NiIr3 (space group #139) was studied in r2SCAN, where its ωp equals 6.26 eV, its RMS Fermi velocity equals 4.52 ×10⁵ m/s, its product of electrical resistivity ρ and carrier mean free path λ equals 6.41 ×10⁻¹⁶ Ω m², its minimum plasma energy ħω_p equals 4.46 eV, its ħω_p (max) equals 6.99 eV and its ρ × λ (best axis) equals 5.38 ×10⁻¹⁶ Ω m².

Within r2SCAN, PdAuGa4 (space group P4/mmm) is found to have an ωp of 7.60 eV, an RMS Fermi velocity of 11.1 ×10⁵ m/s, a product of electrical resistivity ρ and carrier mean free path λ of 9.84 ×10⁻¹⁶ Ω m², a minimum plasma energy ħω_p of 7.33 eV, a ħω_p (max) of 7.74 eV and a ρ × λ (best axis) of 9.44 ×10⁻¹⁶ Ω m².

Within r2SCAN, MgMnB4 (space group #55) is found to have an ωp of 0.69 eV, an RMS Fermi velocity of 1.27 ×10⁵ m/s, a product of electrical resistivity ρ and carrier mean free path λ of 138 ×10⁻¹⁶ Ω m², a minimum plasma energy ħω_p of 0.66 eV, a ħω_p (max) of 0.75 eV and a ρ × λ (best axis) of 122 ×10⁻¹⁶ Ω m².

Within r2SCAN, Ca2CuSn (space group #123) is found to have an ωp of 5.42 eV, an RMS Fermi velocity of 8.09 ×10⁵ m/s, a product of electrical resistivity ρ and carrier mean free path λ of 14.7 ×10⁻¹⁶ Ω m², a minimum plasma energy ħω_p of 3.19 eV, a ħω_p (max) of 6.24 eV and a ρ × λ (best axis) of 11.0 ×10⁻¹⁶ Ω m².

TiMoCo6 (space group Pmm2) was studied in r2SCAN, where its ωp equals 2.47 eV, its RMS Fermi velocity equals 1.79 ×10⁵ m/s, its product of electrical resistivity ρ and carrier mean free path λ equals 15.8 ×10⁻¹⁶ Ω m², its minimum plasma energy ħω_p equals 1.82 eV, its ħω_p (max) equals 3.07 eV and its ρ × λ (best axis) equals 10.5 ×10⁻¹⁶ Ω m².

Within r2SCAN, Nb3Mn8Ir (space group P3m1) is found to have an ωp of 0.85 eV, an RMS Fermi velocity of 0.75 ×10⁵ m/s, a product of electrical resistivity ρ and carrier mean free path λ of 56.5 ×10⁻¹⁶ Ω m², a minimum plasma energy ħω_p of 0.80 eV, a ħω_p (max) of 0.94 eV and a ρ × λ (best axis) of 48.7 ×10⁻¹⁶ Ω m².

Within r2SCAN, Cr3Fe4 (space group #139) is found to have an ωp of 3.16 eV, an RMS Fermi velocity of 2.07 ×10⁵ m/s, a product of electrical resistivity ρ and carrier mean free path λ of 12.3 ×10⁻¹⁶ Ω m², a minimum plasma energy ħω_p of 0.33 eV, a ħω_p (max) of 3.87 eV and a ρ × λ (best axis) of 8.24 ×10⁻¹⁶ Ω m².

Within r2SCAN, MgSn (space group #38) is found to have an ωp of 7.64 eV, an RMS Fermi velocity of 11.1 ×10⁵ m/s, a product of electrical resistivity ρ and carrier mean free path λ of 9.96 ×10⁻¹⁶ Ω m², a minimum plasma energy ħω_p of 6.88 eV, a ħω_p (max) of 8.49 eV and a ρ × λ (best axis) of 9.01 ×10⁻¹⁶ Ω m².

Pd4AuIn (space group #12) was studied in r2SCAN, where its ωp equals 6.00 eV, its RMS Fermi velocity equals 7.59 ×10⁵ m/s, its product of electrical resistivity ρ and carrier mean free path λ equals 10.7 ×10⁻¹⁶ Ω m², its minimum plasma energy ħω_p equals 5.79 eV, its ħω_p (max) equals 6.17 eV and its ρ × λ (best axis) equals 10.3 ×10⁻¹⁶ Ω m².

Fe5AlSi4 (space group #123) was studied in r2SCAN, where its ωp equals 4.02 eV, its RMS Fermi velocity equals 5.83 ×10⁵ m/s, its product of electrical resistivity ρ and carrier mean free path λ equals 19.1 ×10⁻¹⁶ Ω m², its minimum plasma energy ħω_p equals 3.20 eV, its ħω_p (max) equals 4.38 eV and its ρ × λ (best axis) equals 16.3 ×10⁻¹⁶ Ω m².

Within r²SCAN+rVV10, WMo3Te2Se2S4 (space group P3m1) is found to have an ωp of 0.56 eV, an RMS Fermi velocity of 1.94 ×10⁵ m/s, a product of electrical resistivity ρ and carrier mean free path λ of 331 ×10⁻¹⁶ Ω m², a minimum plasma energy ħω_p of 0.00 eV, a ħω_p (max) of 0.69 eV and a ρ × λ (best axis) of 221 ×10⁻¹⁶ Ω m².

Within r2SCAN, Ba2Rh3AgSn4 (space group #115) is found to have an ωp of 3.73 eV, an RMS Fermi velocity of 4.44 ×10⁵ m/s, a product of electrical resistivity ρ and carrier mean free path λ of 16.6 ×10⁻¹⁶ Ω m², a minimum plasma energy ħω_p of 2.20 eV, a ħω_p (max) of 4.29 eV and a ρ × λ (best axis) of 12.5 ×10⁻¹⁶ Ω m².

Within r2SCAN, La2IrZn7 (space group #115) is found to have an ωp of 4.05 eV, an RMS Fermi velocity of 4.85 ×10⁵ m/s, a product of electrical resistivity ρ and carrier mean free path λ of 15.5 ×10⁻¹⁶ Ω m², a minimum plasma energy ħω_p of 2.54 eV, a ħω_p (max) of 4.62 eV and a ρ × λ (best axis) of 12.2 ×10⁻¹⁶ Ω m².

LaRhPdAu (space group #47) was studied in r2SCAN, where its ωp equals 4.38 eV, its RMS Fermi velocity equals 6.20 ×10⁵ m/s, its product of electrical resistivity ρ and carrier mean free path λ equals 17.7 ×10⁻¹⁶ Ω m², its minimum plasma energy ħω_p equals 4.19 eV, its ħω_p (max) equals 4.63 eV and its ρ × λ (best axis) equals 16.2 ×10⁻¹⁶ Ω m².

Ba2Zn4Ga (space group #11) was studied in r2SCAN, where its ωp equals 2.74 eV, its RMS Fermi velocity equals 3.50 ×10⁵ m/s, its product of electrical resistivity ρ and carrier mean free path λ equals 25.1 ×10⁻¹⁶ Ω m², its minimum plasma energy ħω_p equals 2.17 eV, its ħω_p (max) equals 3.02 eV and its ρ × λ (best axis) equals 20.8 ×10⁻¹⁶ Ω m².

Within r2SCAN, YNi3Ga4 (space group P4/mmm) is found to have an ωp of 5.77 eV, an RMS Fermi velocity of 6.01 ×10⁵ m/s, a product of electrical resistivity ρ and carrier mean free path λ of 9.25 ×10⁻¹⁶ Ω m², a minimum plasma energy ħω_p of 4.51 eV, a ħω_p (max) of 6.30 eV and a ρ × λ (best axis) of 7.96 ×10⁻¹⁶ Ω m².

Within r2SCAN, LaRuC2 (space group #38) is found to have an ωp of 3.52 eV, an RMS Fermi velocity of 4.50 ×10⁵ m/s, a product of electrical resistivity ρ and carrier mean free path λ of 18.6 ×10⁻¹⁶ Ω m², a minimum plasma energy ħω_p of 0.97 eV, a ħω_p (max) of 4.59 eV and a ρ × λ (best axis) of 11.1 ×10⁻¹⁶ Ω m².

Within r²SCAN+rVV10, SrInP (space group #62) is found to have an ωp of 1.12 eV, an RMS Fermi velocity of 4.05 ×10⁵ m/s, a product of electrical resistivity ρ and carrier mean free path λ of 174 ×10⁻¹⁶ Ω m², a minimum plasma energy ħω_p of 0.85 eV, a ħω_p (max) of 1.51 eV and a ρ × λ (best axis) of 109 ×10⁻¹⁶ Ω m².

Within r2SCAN, SrPtGe2 (space group Cmcm) is found to have an ωp of 4.54 eV, an RMS Fermi velocity of 6.40 ×10⁵ m/s, a product of electrical resistivity ρ and carrier mean free path λ of 16.0 ×10⁻¹⁶ Ω m², a minimum plasma energy ħω_p of 2.53 eV, a ħω_p (max) of 5.70 eV and a ρ × λ (best axis) of 10.3 ×10⁻¹⁶ Ω m².

Within r2SCAN, Nb4SnC2Te (space group #187) is found to have an ωp of 4.39 eV, an RMS Fermi velocity of 4.77 ×10⁵ m/s, a product of electrical resistivity ρ and carrier mean free path λ of 14.6 ×10⁻¹⁶ Ω m², a minimum plasma energy ħω_p of 3.68 eV, a ħω_p (max) of 4.71 eV and a ρ × λ (best axis) of 11.7 ×10⁻¹⁶ Ω m².

Ca2IrAgC (space group #123) was studied in r2SCAN, where its ωp equals 4.75 eV, its RMS Fermi velocity equals 7.35 ×10⁵ m/s, its product of electrical resistivity ρ and carrier mean free path λ equals 16.4 ×10⁻¹⁶ Ω m², its minimum plasma energy ħω_p equals 2.49 eV, its ħω_p (max) equals 7.43 eV and its ρ × λ (best axis) equals 6.87 ×10⁻¹⁶ Ω m².

Within r2SCAN, ZrFeGa (space group #74) is found to have an ωp of 3.73 eV, an RMS Fermi velocity of 3.78 ×10⁵ m/s, a product of electrical resistivity ρ and carrier mean free path λ of 14.5 ×10⁻¹⁶ Ω m², a minimum plasma energy ħω_p of 2.91 eV, a ħω_p (max) of 4.15 eV and a ρ × λ (best axis) of 12.0 ×10⁻¹⁶ Ω m².

Hf8Zr3 (space group R-3m) was studied in r2SCAN, where its ωp equals 5.47 eV, its RMS Fermi velocity equals 4.34 ×10⁵ m/s, its product of electrical resistivity ρ and carrier mean free path λ equals 7.61 ×10⁻¹⁶ Ω m², its minimum plasma energy ħω_p equals 4.98 eV, its ħω_p (max) equals 5.70 eV and its ρ × λ (best axis) equals 6.89 ×10⁻¹⁶ Ω m².

Within r2SCAN, Zr4AuInN2 (space group #187) is found to have an ωp of 3.42 eV, an RMS Fermi velocity of 4.37 ×10⁵ m/s, a product of electrical resistivity ρ and carrier mean free path λ of 19.8 ×10⁻¹⁶ Ω m², a minimum plasma energy ħω_p of 2.26 eV, a ħω_p (max) of 3.87 eV and a ρ × λ (best axis) of 15.8 ×10⁻¹⁶ Ω m².

Mn4ZnInN2 (space group P-6m2) was studied in r2SCAN, where its ωp equals 3.00 eV, its RMS Fermi velocity equals 3.88 ×10⁵ m/s, its product of electrical resistivity ρ and carrier mean free path λ equals 23.8 ×10⁻¹⁶ Ω m², its minimum plasma energy ħω_p equals 2.05 eV, its ħω_p (max) equals 3.38 eV and its ρ × λ (best axis) equals 19.4 ×10⁻¹⁶ Ω m².

LaGaGe (space group #9) was studied in r2SCAN, where its ωp equals 2.07 eV, its RMS Fermi velocity equals 4.56 ×10⁵ m/s, its product of electrical resistivity ρ and carrier mean free path λ equals 56.5 ×10⁻¹⁶ Ω m², its minimum plasma energy ħω_p equals 1.97 eV, its ħω_p (max) equals 2.17 eV and its ρ × λ (best axis) equals 51.8 ×10⁻¹⁶ Ω m².

Within r2SCAN, V2RhC (space group #194) is found to have an ωp of 4.46 eV, an RMS Fermi velocity of 3.36 ×10⁵ m/s, a product of electrical resistivity ρ and carrier mean free path λ of 9.42 ×10⁻¹⁶ Ω m², a minimum plasma energy ħω_p of 3.92 eV, a ħω_p (max) of 4.71 eV and a ρ × λ (best axis) of 8.83 ×10⁻¹⁶ Ω m².

LaIrGe (space group #198) was studied in r2SCAN, where its ωp equals 2.70 eV, its RMS Fermi velocity equals 4.82 ×10⁵ m/s and its product of electrical resistivity ρ and carrier mean free path λ equals 33.1 ×10⁻¹⁶ Ω m².

Pd2InAl (space group #123) was studied in r2SCAN, where its ωp equals 7.41 eV, its RMS Fermi velocity equals 10.6 ×10⁵ m/s, its product of electrical resistivity ρ and carrier mean free path λ equals 9.70 ×10⁻¹⁶ Ω m², its minimum plasma energy ħω_p equals 6.74 eV, its ħω_p (max) equals 7.73 eV and its ρ × λ (best axis) equals 8.86 ×10⁻¹⁶ Ω m².

Ti9ZnAl2 (space group #123) was studied in r2SCAN, where its ωp equals 2.25 eV, its RMS Fermi velocity equals 1.87 ×10⁵ m/s, its product of electrical resistivity ρ and carrier mean free path λ equals 20.0 ×10⁻¹⁶ Ω m², its minimum plasma energy ħω_p equals 2.24 eV, its ħω_p (max) equals 2.27 eV and its ρ × λ (best axis) equals 19.6 ×10⁻¹⁶ Ω m².

Within r2SCAN, CoIrSn4 (space group #123) is found to have an ωp of 4.81 eV, an RMS Fermi velocity of 6.48 ×10⁵ m/s, a product of electrical resistivity ρ and carrier mean free path λ of 14.4 ×10⁻¹⁶ Ω m², a minimum plasma energy ħω_p of 4.11 eV, a ħω_p (max) of 5.13 eV and a ρ × λ (best axis) of 13.0 ×10⁻¹⁶ Ω m².

CaPd8 (space group #139) was studied in r2SCAN, where its ωp equals 4.54 eV, its RMS Fermi velocity equals 3.15 ×10⁵ m/s, its product of electrical resistivity ρ and carrier mean free path λ equals 9.34 ×10⁻¹⁶ Ω m², its minimum plasma energy ħω_p equals 4.44 eV, its ħω_p (max) equals 4.72 eV and its ρ × λ (best axis) equals 8.75 ×10⁻¹⁶ Ω m².